Computed values

When IrCr2C (R3m) is calculated with DFT-r2SCAN, the M_tot per f.u. is 0.00 Bohr magnetons.

We ran DFT-r2SCAN on ErCrCoSi2 (P4/nmm) (remark: 4f moments left out) and found that its M_tot per f.u. is 0.00 Bohr magnetons.

When LuMn2Al (I4/mmm) is calculated with DFT-r2SCAN, the M_tot per f.u. is 0.00 Bohr magnetons.

When Ni3PtFe2V2 (I4mm) is calculated with DFT-HSE06 (remark: doubtful: the run may have ended in a false, metastable or unconverged electronic or spin state; another spin order may be lower), the M_tot per f.u. is 6.85 Bohr magnetons.